Simulation summary

r²SCAN + SOC predicts that electrons in Ba2PrSbO6 in Fm-3m has a maximum power factor divided by relaxation time at 300 K of 12 ×10¹⁰ W/(m K² s), a maximum power factor divided by relaxation time at 600 K of 40 ×10¹⁰ W/(m K² s) and a maximum power factor divided by relaxation time at 900 K of 73 ×10¹⁰ W/(m K² s). r²SCAN + SOC gives conduction electrons in magnesium cadmium zinc selenide Mg2CdZnSe4 in I-42m a maximum power factor divided by relaxation time at 300 K of 1.7 ×10¹⁰ W/(m K² s), a maximum power factor divided by relaxation time at 600 K of 4.6 ×10¹⁰ W/(m K² s) and a maximum power factor divided by relaxation time at 900 K of 8.2 ×10¹⁰ W/(m K² s). HSE06 + SOC gives conduction electrons in Al4C2SeS in I-4 a maximum power factor divided by relaxation time at 300 K of 3.0 ×10¹⁰ W/(m K² s), a maximum power factor divided by relaxation time at 600 K of 11 ×10¹⁰ W/(m K² s) and a maximum power factor divided by relaxation time at 900 K of 23 ×10¹⁰ W/(m K² s). HSE06 + SOC predicts that hole carriers in ordered Ba0.2Ca0.8Te in C2/m has a maximum power factor divided by relaxation time at 300 K of 5.1 ×10¹⁰ W/(m K² s), a maximum power factor divided by relaxation time at 600 K of 13 ×10¹⁰ W/(m K² s) and a maximum power factor divided by relaxation time at 900 K of 22 ×10¹⁰ W/(m K² s). HSE06 + SOC gives hole carriers in ZnGaAlTe3Se in P1 a maximum power factor divided by relaxation time at 300 K of 7.0 ×10¹⁰ W/(m K² s), a maximum power factor divided by relaxation time at 600 K of 25 ×10¹⁰ W/(m K² s) and a maximum power factor divided by relaxation time at 900 K of 43 ×10¹⁰ W/(m K² s). r²SCAN + SOC gives conduction electrons in ScAl2CON in R-3m (remark: The undoped crystal's own electrons and holes change the coefficient by 10 μV/K or more up to 10¹⁹ per cm³ at 600 K and up to 10²⁰ at 900 K, and the second set's often at heavier doping and lower temperature too. Those values, of which some even have their sign reversed, hang on the gap, and on giving electrons and holes the same relaxation time. r2SCAN usually makes a gap too narrow. HSE06 gives these bands a gap of 1.08 eV) a maximum power factor divided by relaxation time at 300 K of 11 ×10¹⁰ W/(m K² s), a maximum power factor divided by relaxation time at 600 K of 33 ×10¹⁰ W/(m K² s) and a maximum power factor divided by relaxation time at 900 K of 53 ×10¹⁰ W/(m K² s). r²SCAN + SOC gives conduction electrons in ordered Na0.5Li1.5Si3 in Pnma (remark: The undoped crystal's own electrons and holes change the coefficient by 10 μV/K or more up to 10¹⁸ per cm³ at 300 K, up to 10¹⁹ at 600 K and up to 10²⁰ at 900 K, and the second set's often at heavier doping and lower temperature too. Those values, of which some even have their sign reversed, hang on the gap, and on giving electrons and holes the same relaxation time. r2SCAN usually makes a gap too narrow. HSE06 gives these bands a gap of 0.47 eV) a maximum power factor divided by relaxation time at 300 K of 12 ×10¹⁰ W/(m K² s), a maximum power factor divided by relaxation time at 600 K of 29 ×10¹⁰ W/(m K² s) and a maximum power factor divided by relaxation time at 900 K of 46 ×10¹⁰ W/(m K² s). HSE06 + SOC predicts that hole carriers in NaAlSiO4 in P213 (remark: The holes are so heavy that they may hop rather than move in bands, which the calculation assumes) has a maximum power factor divided by relaxation time at 300 K of 11 ×10¹⁰ W/(m K² s), a maximum power factor divided by relaxation time at 600 K of 12 ×10¹⁰ W/(m K² s) and a maximum power factor divided by relaxation time at 900 K of 11 ×10¹⁰ W/(m K² s).